Q: What does PBEsol give for Al3Pb [Pm-3m]?
A: The unit cell volume is 82.73 Å³ and the number of formula units Z is 1.

Task: estimate the r²SCAN result for tetragonal Ta₂Mo₂CN [I-4m2].
Answer: cell volume V (Z = 2) 153.1 Å³

Q: What does r²SCAN give for TaVMo2C4 [P-3m1]?
A: The unit-cell volume is 81.44 Å³, the number of formula units Z is 1 and the volume per atom is 10.18 Å³.

Task: estimate the r²SCAN result for Ac2FeAlO6 [Fm-3m].
Answer: unit cell volume 482.4 Å³, number of formula units Z 4 and volume per atom 12.06 Å³

Task: estimate the PBEsol result for wurtzite lithium fluoride.
Answer: cell volume (4 atoms) 39.91 Å³

Q: What does PET-MAD-S 1.6 (machine-learned potential) give for cubic wolfram [Pm-3n]?
A: The unit cell volume (8 atoms) is 129.4 Å³.

Q: What does PBE+D3(BJ) give for 1T-tantalum(IV) selenide?
A: The unit cell volume (3 atoms) is 63.03 Å³.

Q: What does SevenNet-l3i5 (machine-learned potential) give for tetragonal Ti₂RuNi₂Si₅ [P4/mmm] (remark: doubtful: it relaxed to a cell whose proportions differ from the given one's by over 8%)?
A: The cell volume (10 atoms) is 129.5 Å³ and the volume per atom is 12.95 Å³.

Task: estimate the r²SCAN result for hexagonal PbSb [P6₃/mmc].
Answer: cell volume V 128.0 Å³ and number of atoms in the cell 4

Task: estimate the r2SCAN0 result for cubic TiFe [Pm-3m].
Answer: unit cell volume 29.78 Å³, number of formula units Z 1 and volume per atom 14.89 Å³

Q: What does r2SCAN+D3(BJ) give for trigonal NbW₂MoS₈ [P3m1]?
A: The volume of the conventional unit cell (12 atoms) is 218.9 Å³ and the volume per atom is 18.24 Å³.

Q: What does PET-OMAD-S (machine-learned potential) give for hexagonal Hf₃RhPd₂Al₃ [P-62m]?
A: The unit cell volume is 152.1 Å³, the number of formula units Z is 1 and the volume per atom is 16.90 Å³.